A P dopant on a Si site in AgCuHgSiSe4 (I-4, no. 82) (optimal growth conditions for forming the defect) was studied in r2SCAN with HSE06 band edges, where its formation energy with Fermi level at valence band top (charge +1) equals 0.54 eV and its formation energy with Fermi level at valence band top (charge 0) equals 1.38 eV. Tl2Cu3(SeO3)6 (P-1) was studied in r2SCAN, where its elastic constant (C45) equals 2.1 GPa, its elastic constant (C46) equals 0.7 GPa and its elastic constant (C56) equals -3.0 GPa. Within PET-OMAD-S (machine-learned potential), InGa5BN7 (R3m, no. 160) (remark: doubtful: the cell is unstable against strain in DFT) is found to have an elastic constant C11 of 185.3 GPa, an elastic constant C12 of 238.1 GPa, an elastic constant C13 of 93.96 GPa, an elastic constant C33 of 421.4 GPa and an elastic constant C44 of 74.39 GPa. Within HSE06+SOC, p-type conduction in Au7P10I (P-31m, no. 162) is found to have a Seebeck coefficient at 300 K (doping 1e+18 per cm³) of 604 μV/K, a Seebeck coefficient at 300 K (doping 1e+19 per cm³) of 406 μV/K, a Seebeck coefficient at 300 K (doping 1e+20 per cm³) of 213 μV/K and a Seebeck coefficient at 300 K (doping 1e+21 per cm³) of 46 μV/K. Within PBEsol, Rb2AuCuTe2 (C2/m, no. 12) is found to have a transverse speed of sound in a polycrystal of 0.907 km/s and an elastic Debye temperature of 90.54 K. Mg2RhZn (Cmcm, no. 63) was studied in r2SCAN, where its field gradient Vzz (Mg) equals 1.70 ×10²¹ V/m², its field gradient's asymmetry (Mg) equals 0.75, its quadrupole coupling size (Mg) equals 8.17 MHz, its highest NQR line (Mg) equals 2.25 MHz, its field gradient Vzz (Rh) equals -2.91 ×10²¹ V/m² and its field gradient's asymmetry (Rh) equals 0.71. Within r2SCAN+rVV10, the (001) facet of chalcopyrite BeSnAs2 is found to have a surface energy of 1.08 J/m². Rb2TiSe2S (P-1, no. 2) was studied in r2SCAN+rVV10, where its elastic constant (C45) equals 0.2 GPa, its elastic constant (C46) equals 0.3 GPa and its elastic constant (C56) equals -0.9 GPa. Within r2SCAN with HSE06 band edges, a Ni dopant on a Co site in AgCoO2 (silver cobaltite) (P63/mmc, no. 194) (optimal growth conditions for forming the defect) is found to have a formation energy with Fermi level in mid gap of 0.25 eV. Within r2SCAN, the 193Ir nuclear gamma resonance (NGR) spectrum of K2IrTe3O12 (C2/m, no. 12) is found to have an isomer shift against Ir metal (Ir) of -1.00 mm/s. a crystalline Al3W/a-HfO2 stack was studied in r2SCAN (remark: a learned potential made the glass), where its work function of the parted electrode equals 4.237 eV and its unrelaxed work of separation equals 2.066 J/m². Electrons in YBi2O4F (P4/mmm) was studied in HSE06+SOC, where its Seebeck coefficient at 900 K (doping 1e+18 per cm³) equals -489 μV/K, its Seebeck coefficient at 900 K (doping 1e+19 per cm³) equals -294 μV/K and its Seebeck coefficient at 900 K (doping 1e+20 per cm³) equals -123 μV/K. Within r2SCAN, Cs6Au4H (P4/mnc) is found to have a nearest neighbours (Cs–H) of 2.86 Å and a nearest neighbours (Au–Au) of 2.90 Å. Ba3Mn2Cu4As2Te4 (I4/mmm, no. 139) was studied in r2SCAN+rVV10, where its largest atomic moment equals 3.96 μB, its magnetisation equals 0.00 T and its lead of parallel spins over the best other order equals -427.8 meV per magnetic atom. Within r2SCAN+rVV10, the (110) surface of FeCoNi4 (Pmm2) (6.0 Å film) is found to have a density of states within about 0.2 eV of the Fermi level of 0.862 states/eV per atom and a largest spin moment on one atom of 3.192 μB. Within r2SCAN, Pd3InSn2 (Cmcm) is found to have a mean Bader charge (Pd) of -0.64 e, a mean Bader charge (In) of 0.66 e and a mean Bader charge (Sn) of 0.63 e.